DFT results

With r²SCAN, we obtain for AgRu$_2$(P$_2$O$_7$)$_2$ (P-1, No. 2) a constant-volume heat capacity (Cv, 50 K) of 59 J/(mol K), a constant-volume heat capacity (Cv, 100 K) of 136 J/(mol K), a constant-volume heat capacity (Cv, 200 K) of 258 J/(mol K), a constant-volume heat capacity (Cv, 298 K) of 338 J/(mol K), a constant-volume heat capacity (Cv, 600 K) of 452 J/(mol K) and a constant-volume heat capacity (Cv, 1000 K) of 494 J/(mol K).
With r²SCAN, we obtain for KTlO$_2$ (R-3m, No. 166) a constant-volume heat capacity (Cv, 50 K) of 22.4 J/(mol K), a constant-volume heat capacity (Cv, 100 K) of 49.6 J/(mol K), a constant-volume heat capacity (Cv, 200 K) of 78.0 J/(mol K), a constant-volume heat capacity (Cv, 298 K) of 88.4 J/(mol K), a constant-volume heat capacity (Cv, 600 K) of 96.8 J/(mol K) and a constant-volume heat capacity (Cv, 1000 K) of 98.8 J/(mol K).
With r²SCAN, we obtain for La$_3$ScS$_6$ (Pnnm, No. 58) a constant-volume heat capacity (Cv, 50 K) of 60 J/(mol K), a constant-volume heat capacity (Cv, 100 K) of 145 J/(mol K), a constant-volume heat capacity (Cv, 200 K) of 213 J/(mol K), a constant-volume heat capacity (Cv, 298 K) of 232 J/(mol K), a constant-volume heat capacity (Cv, 600 K) of 245 J/(mol K) and a constant-volume heat capacity (Cv, 1000 K) of 248 J/(mol K).
Calculations on Sc$_5$Te$_3$ (P6$_3$/mcm, No. 193) with r²SCAN yield a constant-volume heat capacity (Cv, 50 K) of 60.8 J/(mol K), a constant-volume heat capacity (Cv, 100 K) of 132.8 J/(mol K), a constant-volume heat capacity (Cv, 200 K) of 177.6 J/(mol K), a constant-volume heat capacity (Cv, 298 K) of 189.6 J/(mol K), a constant-volume heat capacity (Cv, 600 K) of 196.8 J/(mol K) and a constant-volume heat capacity (Cv, 1000 K) of 198.4 J/(mol K).
Calculations on Zr$_2$InN MAX phase with r²SCAN yield a constant-volume heat capacity (Cv, 50 K) of 21.6 J/(mol K), a constant-volume heat capacity (Cv, 100 K) of 50.8 J/(mol K), a constant-volume heat capacity (Cv, 200 K) of 76.8 J/(mol K), a constant-volume heat capacity (Cv, 298 K) of 87.2 J/(mol K), a constant-volume heat capacity (Cv, 600 K) of 96.4 J/(mol K) and a constant-volume heat capacity (Cv, 1000 K) of 98.4 J/(mol K).
Calculations on Pb$_3$P$_4$O$_{13}$ (P-1, No. 2) with r²SCAN yield a constant-volume heat capacity (Cv, 50 K) of 98 J/(mol K), a constant-volume heat capacity (Cv, 100 K) of 176 J/(mol K), a constant-volume heat capacity (Cv, 200 K) of 274 J/(mol K), a constant-volume heat capacity (Cv, 298 K) of 338 J/(mol K), a constant-volume heat capacity (Cv, 600 K) of 434 J/(mol K) and a constant-volume heat capacity (Cv, 1000 K) of 472 J/(mol K).
With r²SCAN, we obtain for NaSr$_2$IO$_6$ (P2$_1$/c, No. 14) a constant-volume heat capacity (Cv, 50 K) of 40 J/(mol K), a constant-volume heat capacity (Cv, 100 K) of 93 J/(mol K), a constant-volume heat capacity (Cv, 200 K) of 159 J/(mol K), a constant-volume heat capacity (Cv, 298 K) of 195 J/(mol K), a constant-volume heat capacity (Cv, 600 K) of 232 J/(mol K) and a constant-volume heat capacity (Cv, 1000 K) of 243 J/(mol K).
Calculations on lautite (CuAsS) with r²SCAN yield a constant-volume heat capacity (Cv, 50 K) of 20.7 J/(mol K), a constant-volume heat capacity (Cv, 100 K) of 42.9 J/(mol K), a constant-volume heat capacity (Cv, 200 K) of 62.7 J/(mol K), a constant-volume heat capacity (Cv, 298 K) of 68.7 J/(mol K), a constant-volume heat capacity (Cv, 600 K) of 73.2 J/(mol K) and a constant-volume heat capacity (Cv, 1000 K) of 74.1 J/(mol K).
Calculations on Sc$_{11}$Ru$_4$ (Fm-3m, No. 225) with r²SCAN yield a constant-volume heat capacity (Cv, 50 K) of 106 J/(mol K), a constant-volume heat capacity (Cv, 100 K) of 236 J/(mol K), a constant-volume heat capacity (Cv, 200 K) of 327 J/(mol K), a constant-volume heat capacity (Cv, 298 K) of 351 J/(mol K), a constant-volume heat capacity (Cv, 600 K) of 369 J/(mol K) and a constant-volume heat capacity (Cv, 1000 K) of 372 J/(mol K).
With r2SCAN+U, we obtain for TiTaV$_2$O$_6$ (P1, No. 1) a constant-volume heat capacity (Cv, 50 K) of 19 J/(mol K), a constant-volume heat capacity (Cv, 100 K) of 66 J/(mol K), a constant-volume heat capacity (Cv, 200 K) of 148 J/(mol K), a constant-volume heat capacity (Cv, 298 K) of 191 J/(mol K), a constant-volume heat capacity (Cv, 600 K) of 232 J/(mol K) and a constant-volume heat capacity (Cv, 1000 K) of 243 J/(mol K).
Calculations on V2Si2O7 (Fd-3m) with r2SCAN+U yield a constant-volume heat capacity (Cv, 50 K) of 12 J/(mol K), a constant-volume heat capacity (Cv, 100 K) of 46 J/(mol K), a constant-volume heat capacity (Cv, 200 K) of 121 J/(mol K), a constant-volume heat capacity (Cv, 298 K) of 175 J/(mol K), a constant-volume heat capacity (Cv, 600 K) of 240 J/(mol K) and a constant-volume heat capacity (Cv, 1000 K) of 261 J/(mol K).
Calculations on YPtSn (P-62m, No. 189) with r²SCAN yield a constant-volume heat capacity (Cv, 50 K) of 32.1 J/(mol K), a constant-volume heat capacity (Cv, 100 K) of 57.9 J/(mol K), a constant-volume heat capacity (Cv, 200 K) of 69.9 J/(mol K), a constant-volume heat capacity (Cv, 298 K) of 72.6 J/(mol K), a constant-volume heat capacity (Cv, 600 K) of 74.1 J/(mol K) and a constant-volume heat capacity (Cv, 1000 K) of 74.7 J/(mol K).
Calculations on NiCoRhO$_4$ (P4$_1$22, No. 91) with r2SCAN+U yield a constant-volume heat capacity (Cv, 50 K) of 13.3 J/(mol K), a constant-volume heat capacity (Cv, 100 K) of 47.6 J/(mol K), a constant-volume heat capacity (Cv, 200 K) of 105.0 J/(mol K), a constant-volume heat capacity (Cv, 298 K) of 135.1 J/(mol K), a constant-volume heat capacity (Cv, 600 K) of 163.1 J/(mol K) and a constant-volume heat capacity (Cv, 1000 K) of 170.1 J/(mol K).
With r²SCAN, we obtain for Ca$_2$NI (P6$_3$/mmc, No. 194) a constant-volume heat capacity (Cv, 50 K) of 25.2 J/(mol K), a constant-volume heat capacity (Cv, 100 K) of 55.6 J/(mol K), a constant-volume heat capacity (Cv, 200 K) of 82.0 J/(mol K), a constant-volume heat capacity (Cv, 298 K) of 90.8 J/(mol K), a constant-volume heat capacity (Cv, 600 K) of 97.2 J/(mol K) and a constant-volume heat capacity (Cv, 1000 K) of 98.8 J/(mol K).
Calculations on CuGaCl$_4$ (P-42c, No. 112) with r²SCAN yield a constant-volume heat capacity (Cv, 50 K) of 58.8 J/(mol K), a constant-volume heat capacity (Cv, 100 K) of 96.0 J/(mol K), a constant-volume heat capacity (Cv, 200 K) of 128.4 J/(mol K), a constant-volume heat capacity (Cv, 298 K) of 138.6 J/(mol K), a constant-volume heat capacity (Cv, 600 K) of 147.0 J/(mol K) and a constant-volume heat capacity (Cv, 1000 K) of 148.8 J/(mol K).
With r²SCAN, we obtain for M-type GdTaO$_4$ a constant-volume heat capacity (Cv, 50 K) of 20.4 J/(mol K), a constant-volume heat capacity (Cv, 100 K) of 51.0 J/(mol K), a constant-volume heat capacity (Cv, 200 K) of 92.4 J/(mol K), a constant-volume heat capacity (Cv, 298 K) of 114.6 J/(mol K), a constant-volume heat capacity (Cv, 600 K) of 138.6 J/(mol K) and a constant-volume heat capacity (Cv, 1000 K) of 145.2 J/(mol K).
Calculations on orthorhombic-I ZrO2 (Pbca) with r²SCAN yield a constant-volume heat capacity (Cv, 50 K) of 4.8 J/(mol K), a constant-volume heat capacity (Cv, 100 K) of 19.2 J/(mol K), a constant-volume heat capacity (Cv, 200 K) of 43.5 J/(mol K), a constant-volume heat capacity (Cv, 298 K) of 56.4 J/(mol K), a constant-volume heat capacity (Cv, 600 K) of 69.3 J/(mol K) and a constant-volume heat capacity (Cv, 1000 K) of 72.6 J/(mol K). In the lab, ZrO2 (phase not stated) shows a heat capacity of 56.1 J/(mol K) (298 K).
With r²SCAN, we obtain for zhangpeishanite (BaClF) a constant-volume heat capacity (Cv, 50 K) of 24.6 J/(mol K), a constant-volume heat capacity (Cv, 100 K) of 50.1 J/(mol K), a constant-volume heat capacity (Cv, 200 K) of 66.6 J/(mol K), a constant-volume heat capacity (Cv, 298 K) of 70.8 J/(mol K), a constant-volume heat capacity (Cv, 600 K) of 73.8 J/(mol K) and a constant-volume heat capacity (Cv, 1000 K) of 74.4 J/(mol K).
Calculations on BaCrAsO$_6$ (P312, No. 149) with r2SCAN+U yield a constant-volume heat capacity (Cv, 50 K) of 30.6 J/(mol K), a constant-volume heat capacity (Cv, 100 K) of 66.6 J/(mol K), a constant-volume heat capacity (Cv, 200 K) of 126.0 J/(mol K), a constant-volume heat capacity (Cv, 298 K) of 162.9 J/(mol K), a constant-volume heat capacity (Cv, 600 K) of 205.2 J/(mol K) and a constant-volume heat capacity (Cv, 1000 K) of 216.9 J/(mol K).
With r²SCAN, we obtain for Ba7Cl2F12 (P-6) a constant-volume heat capacity (Cv, 50 K) of 149 J/(mol K), a constant-volume heat capacity (Cv, 100 K) of 323 J/(mol K), a constant-volume heat capacity (Cv, 200 K) of 454 J/(mol K), a constant-volume heat capacity (Cv, 298 K) of 489 J/(mol K), a constant-volume heat capacity (Cv, 600 K) of 514 J/(mol K) and a constant-volume heat capacity (Cv, 1000 K) of 521 J/(mol K).
Calculations on Li$_2$O$_2$ (Pnma, No. 62) with r²SCAN yield a constant-volume heat capacity (Cv, 50 K) of 3.6 J/(mol K), a constant-volume heat capacity (Cv, 100 K) of 20.8 J/(mol K), a constant-volume heat capacity (Cv, 200 K) of 55.2 J/(mol K), a constant-volume heat capacity (Cv, 298 K) of 73.2 J/(mol K), a constant-volume heat capacity (Cv, 600 K) of 91.6 J/(mol K) and a constant-volume heat capacity (Cv, 1000 K) of 96.4 J/(mol K). As measured, Li2O2 (P63/mmc) has a heat capacity of 70.6 J/(mol K) (298 K).
Calculations on Mn2CrSbO6 (P21/c) with r2SCAN+U yield a constant-volume heat capacity (Cv, 50 K) of 25 J/(mol K), a constant-volume heat capacity (Cv, 100 K) of 76 J/(mol K), a constant-volume heat capacity (Cv, 200 K) of 151 J/(mol K), a constant-volume heat capacity (Cv, 298 K) of 191 J/(mol K), a constant-volume heat capacity (Cv, 600 K) of 232 J/(mol K) and a constant-volume heat capacity (Cv, 1000 K) of 243 J/(mol K).
Calculations on Fe$_3$Al$_2$Si$_4$ (Cmcm, No. 63) with r²SCAN yield a constant-volume heat capacity (Cv, 50 K) of 13.5 J/(mol K), a constant-volume heat capacity (Cv, 100 K) of 68.4 J/(mol K), a constant-volume heat capacity (Cv, 200 K) of 152.1 J/(mol K), a constant-volume heat capacity (Cv, 298 K) of 186.3 J/(mol K), a constant-volume heat capacity (Cv, 600 K) of 214.2 J/(mol K) and a constant-volume heat capacity (Cv, 1000 K) of 220.5 J/(mol K).
With r2SCAN+rVV10, we obtain for Mg$_2$Ga$_2$Se$_4$S (P-3m1, No. 164) a constant-volume heat capacity (Cv, 50 K) of 62.1 J/(mol K), a constant-volume heat capacity (Cv, 100 K) of 134.1 J/(mol K), a constant-volume heat capacity (Cv, 200 K) of 192.6 J/(mol K), a constant-volume heat capacity (Cv, 298 K) of 208.8 J/(mol K), a constant-volume heat capacity (Cv, 600 K) of 220.5 J/(mol K) and a constant-volume heat capacity (Cv, 1000 K) of 223.2 J/(mol K).